DFT results

Task: estimate the DFT (PBEsol) result for tetragonal YTi4Mn5 (space group P4/mmm) (remark: another spin order may be lower).
Answer: magnetic moment per formula unit 4.64 μB

Task: estimate the r2SCAN+rVV10 result for tetragonal Si2BP (space group I-42d).
Answer: total moment μ_tot 0.00 μB per formula unit